First-principles data

When Co8Ir (I4/mmm) is calculated with r²SCAN, the volumetric mass density is 10.77 g/cm³, the cohesive energy is 4.98 eV/atom and the density of states at the Fermi energy is 0.71 per eV per atom.
We ran r²SCAN on CrAuO2 (R-3m, no. 166) (remark: not the ground state) and found that its volumetric mass density is 9.709 g/cm³, its mean distance to the closest neighbouring atom is 2.016 angstrom, its lattice constant a is 3.014 angstrom, its unit-cell edge length c is 18.33 angstrom and its mean distance between the chromium site and the 6 closest atoms is 1.995 angstrom.
We ran r²SCAN on Pt2BaO5 (Fmmm, no. 69) and found that its volumetric mass density is 8.37 g/cm³, its energy above the convex hull of competing phases is 90 meV per atom and its cohesive energy is 4.68 eV/atom.
We ran r²SCAN on Sn3In3Cd2O12 (R3, no. 146) (no spin) and found that its volumetric mass density is 7.10 g/cm³ and its cohesive energy is 4.34 eV/atom.
We ran r²SCAN on MgNa2SiO4 (Pc, no. 7) and found that its volumetric mass density is 2.68 g/cm³, its energy above the convex hull of competing phases is -9 meV per atom and its cohesive energy is 5.16 eV/atom.
We ran r²SCAN on GaMgCu2S4 (I-42m, no. 121) and found that its volumetric mass density is 3.75 g/cm³.
We ran r²SCAN+rVV10 on Bi2NiSiS6 (P-1) and found that its volumetric mass density is 4.79 g/cm³, its energy above the convex hull of competing phases is 101 meV per atom and its cohesive energy is 3.79 eV/atom.
We ran r²SCAN on fcc La (Fm-3m, no. 225) and found that its volumetric mass density is 6.25 g/cm³, its energy above the convex hull of competing phases is 12 meV per atom, its cohesive energy is 3.92 eV/atom and its density of states at the Fermi energy is 1.97 per eV per atom. When La (Fm-3m) is measured, the density is 6.19 g/cm³ (β (fcc, A1), phase stable above 310 C). When La (P63/mmc) is measured, the cohesive energy is 4.491 eV per atom (0 K).